* La8Ge5Sb (I-4): DFT (r2SCAN) net moment per formula unit 0.00 μB
* lanthanum tungsten nitride (R3c): DFT (r2SCAN) net moment per formula unit 0.00 μB
* LaMn2O4 (C2/c): PBE+U net moment per formula unit 0.00 μB
* BaVBi2 (I4/mmm): DFT (PBE) net moment per formula unit 0.00 μB
* Nb4NiSi3 (I4/mcm): DFT (PBE) net moment per formula unit 0.03 μB
* LuFe2O4 (R-3m): DFT (LDA) (remark: in its own antiferromagnetic order) net moment per formula unit 0.00 μB
* LaGa2P3 (Amm2): r2SCAN+rVV10 net moment per formula unit 0.00 μB
* NaNdSe2 (R-3m): HSE12 (remark: other calculations of this phase find no net moment) net moment per formula unit 3.0 μB